formula  space group  case  observed  functional  result
B1 KBr  -  -  standard entropy 95.94 J/(mol K) (single crystal, 298.15 K, adiabatic calorimetry)  r2SCAN+rVV10  vib. entropy (50 K) 17.4 J/(mol K); vib. entropy (100 K) 42.2 J/(mol K); vib. entropy (200 K) 73.6 J/(mol K); vib. entropy (298 K) 93.0 J/(mol K); vib. entropy (600 K) 127.4 J/(mol K); vib. entropy (1000 K) 152.8 J/(mol K)
Mn$_4$Al$_3$  #12  -  -  r2SCAN  vib. entropy (50 K) 9.1 J/(mol K); vib. entropy (100 K) 47.6 J/(mol K); vib. entropy (200 K) 129.5 J/(mol K); vib. entropy (298 K) 190.4 J/(mol K); vib. entropy (600 K) 305.9 J/(mol K); vib. entropy (1000 K) 394.1 J/(mol K)
Rb$_2$Nb$_3$Cl$_9$  #12  -  -  r2SCAN+rVV10  constant-volume heat capacity (Cv, 50 K) 101 J/(mol K); constant-volume heat capacity (Cv, 100 K) 207 J/(mol K); constant-volume heat capacity (Cv, 200 K) 297 J/(mol K); constant-volume heat capacity (Cv, 298 K) 323 J/(mol K); constant-volume heat capacity (Cv, 600 K) 343 J/(mol K); constant-volume heat capacity (Cv, 1000 K) 347 J/(mol K)
AuSe$_2$O$_5$  #15  -  -  r2SCAN+rVV10  vib. entropy (50 K) 26.4 J/(mol K); vib. entropy (100 K) 66.4 J/(mol K); vib. entropy (200 K) 137.6 J/(mol K); vib. entropy (298 K) 193.6 J/(mol K); vib. entropy (600 K) 314.4 J/(mol K); vib. entropy (1000 K) 412.0 J/(mol K)
TiCu4As2P2  R-3m  -  -  PET-MAD, harmonic, on a structure that the potential relaxed and DFT didn't  first phononic band gap edge ratio from a machine-learned interatomic potential (upper/lower, 1 when there is no gap) 1.04; vibrational zero-point energy calculated with a machine learning force field 33.4 meV/atom; MLIP vibrational entropy S$_{vib}$ at 298 K 294.3 J/(mol K)
Be$_5$Ti  #191  -  -  r2SCAN  third-law entropy at 298.15 K 68.82 J/(mol K)
La$_5$Al$_2$Te$_2$  #64  -  -  r2SCAN+rVV10  energy above hull (E$_{hull}$) 21 meV/atom; cohesion energy 4.75 eV per atom; DOS at E$_F$ 0.67 per eV per atom; Sommerfeld constant without mass enhancement 14.13 mJ/(mol K²); density 5.79 g/cm³; SOC-corrected formation energy -1.011 eV per atom
NiIr  #141  -  -  r2SCAN  energy above hull (E$_{hull}$) 0.0 meV/atom; cohesion energy 5.91 eV per atom; DOS at E$_F$ 0.98 per eV per atom; Sommerfeld constant without mass enhancement 4.62 mJ/(mol K²); density 16.83 g/cm³; SOC-corrected formation energy -0.033 eV per atom
Co$_2$Pt$_3$NiCuAu  #2  -  -  PBEsol+DMFT  coefficient of the T-linear term in the electronic heat capacity 170.08 mJ/(mol K²)
HfCoCuAl  #164  -  -  r2SCAN  energy above hull (E$_{hull}$) 87 meV/atom; cohesion energy 5.02 eV per atom; DOS at E$_F$ 0.48 per eV per atom; Sommerfeld constant without mass enhancement 4.52 mJ/(mol K²); density 9.28 g/cm³; SOC-corrected formation energy -0.380 eV per atom
YPd$_2$Si(10-10) slab  #194  3.7 Å thick film  -  PBEsol+DMFT  coefficient of the T-linear term in the electronic heat capacity 5.520 mJ/(mol K²)
ThRhPd$_2$  #123  -  -  r2SCAN+rVV10, harmonic, at constant volume  r²SCAN-calculated harmonic lattice heat capacity C$_v$ at 298 K 96.8 J/(mol K)